First-principles data

At the DFT-r2SCAN level, Cr1 Pt1 Rh1 V1 [No. 119] shows a calculated band gap in the presence of spin-orbit coupling of 0.00 eV.

At the DFT-r2SCAN level, La1 Ni1 Si1 Sn1 [No. 63] shows a calculated band gap in the presence of spin-orbit coupling of 0.00 eV.

At the DFT-r2SCAN level, Na3 Np2 Pa1 S6 [No. 12] shows a calculated band gap in the presence of spin-orbit coupling of 0.00 eV.

According to r2SCAN+rVV10, tantalum(IV) selenide [No. 166] has a calculated band gap in the presence of spin-orbit coupling of 0.00 eV. When TaSe2 (phase not stated) is measured, the band gap is 0 eV (a metal, no gap).

At the DFT-r2SCAN level, Au1 Si2 Y1 [No. 11] shows a calculated band gap in the presence of spin-orbit coupling of 0.00 eV.

At the DFT-HSE06 level, gold monosulfide [No. 15] shows a calculated band gap in the presence of spin-orbit coupling of 0.00 eV.

At the DFT-r2SCAN level, Cr2 Pt1 Rh9 [No. 2] shows a calculated band gap in the presence of spin-orbit coupling of 0.00 eV.

According to DFT-r2SCAN, Co2 Ir1 [No. 12] has a calculated band gap in the presence of spin-orbit coupling of 0.00 eV.

According to DFT-r2SCAN, MgZrCuAu [F-43m] has a calculated band gap in the presence of spin-orbit coupling of 0.00 eV.

According to DFT-r2SCAN, Ir3 Si4 [No. 62] has a calculated band gap in the presence of spin-orbit coupling of 0.00 eV.

According to DFT-r2SCAN, N1 Pd1 Pt1 Sr2 [No. 123] has a calculated band gap in the presence of spin-orbit coupling of 0.00 eV.

According to DFT-r2SCAN, C2 Ta2 V1 [No. 12] has a calculated band gap in the presence of spin-orbit coupling of 0.00 eV.